DFT results

CuCo4InSe8 [F-43m] by r2SCAN → rms displacement along one axis at 0 K (Cu) 0.050 Å, rms displacement along one axis at 0 K (Co) 0.038 Å, rms displacement along one axis at 0 K (In) 0.037 Å, rms displacement along one axis at 0 K (Se) 0.038 Å
tetragonal Cd2SnSiAs4 [I-4] by r2SCAN+rVV10 → rms displacement along one axis at 0 K (Cd) 0.046 Å, rms displacement along one axis at 0 K (Sn) 0.039 Å, rms displacement along one axis at 0 K (Si) 0.050 Å, rms displacement along one axis at 0 K (As) 0.043 Å
hexagonal lithium borocarbide [P63/mmc] by r2SCAN → rms displacement along one axis at 0 K (Li) 0.081 Å, rms displacement along one axis at 0 K (B) 0.049 Å, rms displacement along one axis at 0 K (C) 0.051 Å
Ag2HgSnS4 [I-42m] by r2SCAN+rVV10 → rms displacement along one axis at 0 K (Ag) 0.061 Å, rms displacement along one axis at 0 K (Hg) 0.049 Å, rms displacement along one axis at 0 K (Sn) 0.041 Å, rms displacement along one axis at 0 K (S) 0.057 Å
cubic LaCu3O4 [Pm-3n] by r2SCAN → rms displacement along one axis at 0 K (La) 0.032 Å, rms displacement along one axis at 0 K (Cu) 0.042 Å, rms displacement along one axis at 0 K (O) 0.059 Å
monoclinic lithium magnesium orthosilicate [P21/c] by r2SCAN → rms displacement along one axis at 0 K (Li) 0.081 Å, rms displacement along one axis at 0 K (Mg) 0.051 Å, rms displacement along one axis at 0 K (Si) 0.041 Å, rms displacement along one axis at 0 K (O) 0.056 Å
orthorhombic ScSbTe3 [Pnma] by r2SCAN+rVV10 → rms displacement along one axis at 0 K (Sc) 0.050 Å, rms displacement along one axis at 0 K (Sb) 0.047 Å, rms displacement along one axis at 0 K (Te) 0.042 Å
rhombohedral Cu3TaTeSe3 [R3m] by r2SCAN → rms displacement along one axis at 0 K (Cu) 0.050 Å, rms displacement along one axis at 0 K (Ta) 0.030 Å, rms displacement along one axis at 0 K (Te) 0.038 Å, rms displacement along one axis at 0 K (Se) 0.042 Å
monoclinic SrBiCuOSe2 [P21/m] by r2SCAN → rms displacement along one axis at 0 K (Sr) 0.043 Å, rms displacement along one axis at 0 K (Bi) 0.036 Å, rms displacement along one axis at 0 K (Cu) 0.058 Å, rms displacement along one axis at 0 K (O) 0.059 Å, rms displacement along one axis at 0 K (Se) 0.045 Å
hexagonal Zr5Pb3Se [P63/mcm] by r2SCAN → rms displacement along one axis at 0 K (Zr) 0.038 Å, rms displacement along one axis at 0 K (Pb) 0.031 Å, rms displacement along one axis at 0 K (Se) 0.039 Å
monoclinic Sr2Ni(BO3)2 [C2/m] by r2SCAN+U → rms displacement along one axis at 0 K (Sr) 0.039 Å, rms displacement along one axis at 0 K (Ni) 0.040 Å, rms displacement along one axis at 0 K (B) 0.051 Å, rms displacement along one axis at 0 K (O) 0.058 Å
cubic NaBa4Sb3O12 [Im-3m] by r2SCAN → rms displacement along one axis at 0 K (Na) 0.055 Å, rms displacement along one axis at 0 K (Ba) 0.036 Å, rms displacement along one axis at 0 K (Sb) 0.029 Å, rms displacement along one axis at 0 K (O) 0.061 Å
Cu2Cr3GeS8 [R-3m] by r2SCAN → rms displacement along one axis at 0 K (Cu) 0.046 Å, rms displacement along one axis at 0 K (Cr) 0.042 Å, rms displacement along one axis at 0 K (Ge) 0.042 Å, rms displacement along one axis at 0 K (S) 0.047 Å
triclinic Au3ScO6 [P-1] by r2SCAN → rms displacement along one axis at 0 K (Au) 0.028 Å, rms displacement along one axis at 0 K (Sc) 0.043 Å, rms displacement along one axis at 0 K (O) 0.058 Å
orthorhombic BaYAgSe3 [Cmcm] by r2SCAN+rVV10 → rms displacement along one axis at 0 K (Ag) 0.046 Å, rms displacement along one axis at 0 K (Ba) 0.042 Å, rms displacement along one axis at 0 K (Y) 0.041 Å, rms displacement along one axis at 0 K (Se) 0.043 Å
tetragonal MgBeTe2 [I-42d] by r2SCAN+rVV10 → rms displacement along one axis at 0 K (Mg) 0.061 Å, rms displacement along one axis at 0 K (Be) 0.073 Å, rms displacement along one axis at 0 K (Te) 0.040 Å
pyrochlore In2Ir2O7 by r2SCAN → rms displacement along one axis at 0 K (In) 0.036 Å, rms displacement along one axis at 0 K (Ir) 0.025 Å, rms displacement along one axis at 0 K (O) 0.057 Å
K2AuP [Cmcm] by r2SCAN+rVV10 → rms displacement along one axis at 0 K (K) 0.067 Å, rms displacement along one axis at 0 K (Au) 0.041 Å, rms displacement along one axis at 0 K (P) 0.056 Å
monoclinic CaScAlSiO6 [P21/c] by r2SCAN → rms displacement along one axis at 0 K (Ca) 0.049 Å, rms displacement along one axis at 0 K (Sc) 0.040 Å, rms displacement along one axis at 0 K (Al) 0.043 Å, rms displacement along one axis at 0 K (Si) 0.040 Å, rms displacement along one axis at 0 K (O) 0.055 Å
monoclinic Sr2GdMoO6 [P21/c] by r2SCAN+U → rms displacement along one axis at 0 K (Sr) 0.042 Å, rms displacement along one axis at 0 K (Gd) 0.030 Å, rms displacement along one axis at 0 K (Mo) 0.031 Å, rms displacement along one axis at 0 K (O) 0.061 Å
Nb4AlC3 MAX phase by r2SCAN → rms displacement along one axis at 0 K (Nb) 0.031 Å, rms displacement along one axis at 0 K (Al) 0.055 Å, rms displacement along one axis at 0 K (C) 0.050 Å
Li4Ga3Si3O12Br [P-43n] by r2SCAN → rms displacement along one axis at 0 K (Li) 0.087 Å, rms displacement along one axis at 0 K (Ga) 0.039 Å, rms displacement along one axis at 0 K (Si) 0.042 Å, rms displacement along one axis at 0 K (O) 0.057 Å, rms displacement along one axis at 0 K (Br) 0.054 Å
Fe3Co3Si2 [R3m] by r2SCAN → rms displacement along one axis at 0 K (Fe) 0.036 Å, rms displacement along one axis at 0 K (Co) 0.037 Å, rms displacement along one axis at 0 K (Si) 0.045 Å
α-cristobalite beryllium difluoride [P41212] by r2SCAN → rms displacement along one axis at 0 K (Be) 0.064 Å, rms displacement along one axis at 0 K (F) 0.070 Å